## scandium(III) sulfide (Sc2S3) in #70
r²SCAN+D3(BJ) results
unit-cell volume: 1673 Å³
number of atoms in the cell: 80
volume per atom: 20.91 Å³

## LaY5Ta2O14 in #12
r²SCAN results
conventional cell volume: 589.5 Å³
number of formula units Z: 2

## Sr2OIBr in #46
PBEsol results
unit cell volume: 576.6 Å³
number of formula units Z: 4

## CoCu3Ni3 in #44
PBEsol results
unit-cell volume (14 atoms): 150.6 Å³

## Cu2SeO6 in #2
r²SCAN+U results
cell volume: 928.8 Å³
number of formula units Z: 8

## TiMn6Ge6 in #191
r²SCAN results
unit cell volume: 180.8 Å³
number of formula units Z: 1

## NbPtSSe3 in #156
PBE+D3(BJ) results
unit cell volume (6 atoms): 122.7 Å³

## rubidium hexafluoronickelate(IV) (Rb2NiF6) in #225
PBE results
conventional cell volume: 649.1 Å³
number of formula units Z: 4